Simulation summary

With r2SCAN meta-GGA, we obtain for Hf4Ni3Al16 (P4/mmm) a C_abs/V of a small sphere in water (400–700 nm) of 13 μm²/μm³ and a C_abs/V of a small sphere in water (700–1350 nm) of 4.8 μm²/μm³. With r²SCAN+U, we obtain for LiNbO3-type MnSnO3 (600 K) a frequency below which phonons contribute 50% of κL of 65 cm⁻¹ and a frequency below which phonons contribute 90% of κL of 191 cm⁻¹. With r2SCAN meta-GGA, we obtain for intermetallic La4GaAl3 (Pmm2, orthorhombic) a cohesive energy Ec of 4.15 eV per atom and a ρ of 4.99 g cm⁻³. Calculations on free carriers (electrons) in aluminum tin sulfide (Al2SnS4) (Cccm, orthorhombic) with HSE06 + spin-orbit coupling yield a thermoelectric power at 600 K and a carrier density of 1e+18 cm⁻³ of -590 μV/K, a thermoelectric power at 600 K and a carrier density of 1e+19 cm⁻³ of -393 μV/K, a thermoelectric power at 600 K and a carrier density of 1e+20 cm⁻³ of -208 μV/K and a thermoelectric power at 600 K and a carrier density of 1e+21 cm⁻³ of -99 μV/K. With DFT (PBEsol), we obtain for the (11-20) surface of AlBAs2 (R3m) (3.7 Å film) a specific surface energy of 0.53 J/m2. With r2SCAN meta-GGA, we obtain for intermetallic Hf4PdCu (P4/mmm, tetragonal) (remark: metallic, and in good metals electrons carry most of the heat) a carrier thermal conductivity at 300 K according to the Wiedemann–Franz law of 23 W/m·K, a ratio of bulk modulus to shear modulus of 2.64, a longitudinal elastic wave velocity (vl) of 3.96 km s⁻¹, a S-wave velocity VS of 1.99 km s⁻¹, a Debye sound velocity vD of 2.23 km s⁻¹, a TD of 249 K and a glass limit of κ_lat of 0.62 W/m·K. With r²SCAN+rVV10, we obtain for tsumoite (BiTe) a mean force-constant self-term for Bi of 75 N/m and a mean force-constant self-term for Te of 65 N/m. With r2SCAN meta-GGA, we obtain for Ca3GaN3 (P63/m) (at 300 K) a median mean free path of heat-carrying phonons of 51 nm, a median speed of heat-carrying phonons of 3.9 km s⁻¹ and a median lifetime of heat-carrying phonons of 13 ps.